First-principles data

| Compound | Space group | Method | Conventional cell volume [Å³] | Number of atoms in the cell |
|---|---|---|---|---|
| Ga2Al10AsP7Sb4 | Cm, No. 8 | SevenNet-0 (machine-learned potential) | 1140 | 48 |